First-principles data

Task: estimate the r2SCAN result for Bi2CaO4 (C2/c, No. 15).
Answer: electron mass 9° off the ab-plane normal 0.63 mₑ, electron mass 9° off the a-axis 0.94 mₑ and effective electron mass in the b direction 2.9 mₑ

Task: estimate the r2SCAN+rVV10 result for K2Pr4O2Cl9 (P21/m).
Answer: effective electron mass in the b direction 1.9 mₑ, effective electron mass at 11° to the [10−1] direction 6.5 mₑ and effective electron mass at 18° to the [101] direction 14 mₑ

Task: estimate the r2SCAN result for K2Cu5(OH)4Cl8·2H2O (Pc, No. 7).
Answer: electron effective mass me* at 2° from c 6.2 mₑ

Q: What does r2SCAN+rVV10 give for AgBr6Cs (P-1, No. 2)?
A: The effective electron mass at 24° to the [110] direction is 0.34 mₑ, the electron mass 8° off the ab-plane normal is 0.48 mₑ and the effective mass of electrons at an angle of 18° to the crystallographic b axis is 11 mₑ.